Simulation summary

Task: estimate the r²SCAN result for cubic Mg₄Rh₇Ge₆ (Im3̄m).
Answer: 400–700 nm absorption cross section per volume of a sphere in water in the small-particle limit 14 μm²/μm³ and 700–1350 nm absorption cross section per volume of a sphere in water in the small-particle limit 5.9 μm²/μm³

Q: What does r²SCAN give for tetragonal Ba₂PdPt₃Zn₄ (P4̄m2)?
A: The 400–700 nm absorption cross section per volume of a sphere in water in the small-particle limit is 21 μm²/μm³ and the 700–1350 nm absorption cross section per volume of a sphere in water in the small-particle limit is 5.4 μm²/μm³.

Q: What does r²SCAN give for hexagonal NbAlB₄ (P6/mmm)?
A: The 400–700 nm absorption cross section per volume of a sphere in water in the small-particle limit is 11 μm²/μm³ and the 700–1350 nm absorption cross section per volume of a sphere in water in the small-particle limit is 4.6 μm²/μm³.

Q: What does r²SCAN give for Ca3Ag6Sn5 (Immm)?
A: The 400–700 nm absorption cross section per volume of a sphere in water in the small-particle limit is 14 μm²/μm³ and the 700–1350 nm absorption cross section per volume of a sphere in water in the small-particle limit is 6.3 μm²/μm³.